At the r2SCAN level, CaIr4Zn8 (space group I4/mmm) shows an average net Bader charge per Ca atom of 1.41 e, an average net Bader charge per Ir atom of -1.02 e and an average net Bader charge per Zn atom of 0.34 e.
According to r2SCAN, Hf₃Rh₂Si₃ (space group Cmcm) has an average net Bader charge per Hf atom of 1.53 e, an average net Bader charge per Rh atom of -1.35 e and an average net Bader charge per Si atom of -0.63 e.